Within r2SCANh, Ag₅IO₆ in No. 167 is found to have a formation energy of -0.26 eV/atom.